DFT results

Calculations on ZnCo3Fe8O16 in Pm with r2SCAN+U yield a density ρ of 5.26 g/cm^3 and an energy relative to the most stable decomposition products of 16 meV atom⁻¹. Calculations on rock salt HfC with r2SCAN yield a N(E) within ~0.2 eV of E_F of 0.116 states/eV per atom. With r2SCAN, we obtain for PbBi2CuO5 in P-1 a magnetic moment of 0.00 μB per atom. Calculations on half-Heusler LiAlSi (ε_biax = +2% in the (110) plane) with r2SCAN yield a softest optical mode frequency at q = 0 (negative if unstable) of 331.0 1/cm.